First-principles data

NaTl-type CdLi (Fd-3m, No. 227) by DFT-PBEsol → volume of the conventional unit cell 288.2 Å³, number of atoms in the cell 16, volume per atom 18.01 Å³
O4PbSn3 (I4mm, No. 107) by r2SCAN+rVV10 → volume of the conventional unit cell 285.8 Å³, number of formula units Z 2
CHfRu (P-62m, No. 189) by DFT-PBEsol → volume of the conventional unit cell 109.5 Å³, number of formula units Z 3
CoFe (Cmmm) by DFT-PBEsol → volume of the conventional unit cell 43.77 Å³, number of atoms in the cell 4